DFT results

1. Mg3In2GaAs3Se3 (Pm): r2SCAN compression modulus 54 GPa
2. KYC2N4 (Pbcn): r2SCAN shifted to the HSE06 gap direct-transition absorption onset at α = 1 × 10⁴ cm⁻¹ 5.20 eV, computed E_onset − Eg 0.10 eV, direct-transition absorption onset at α = 10 × 10⁴ cm⁻¹ 5.29 eV, α at 589 nm (direct transitions only) 0.00 per μm, ideal solar conversion efficiency of a 0.5 micron thick PV cell without phonon-assisted absorption 0.0 %